Computed values

Formula	Space group	Case	Functional	Remark	Result
Mn4C	Pm-3m, No. 221	-	r2SCAN+DMFT at 600 K with a fixed double counting, paramagnetic, with an assumed rate for phonons	-	DMFT resistivity at 600 K 203 μΩ cm; S (DMFT, 600 K) -0.7 μV/K
TlNi4O8	I4/m, No. 87	double counting: following, bands: r2scan, kelvin: 600	r2SCAN+DMFT at 600 K, paramagnetic, with an assumed rate for phonons	with mostly assumed scattering	DMFT resistivity at 600 K 233 μΩ cm; S (DMFT, 600 K) -8 μV/K
Hf2Mn3Si	P6_3/mmc, No. 194	-	r2SCAN+DMFT at 600 K with a fixed double counting, paramagnetic, with an assumed rate for phonons	-	DMFT resistivity at 600 K 93 μΩ cm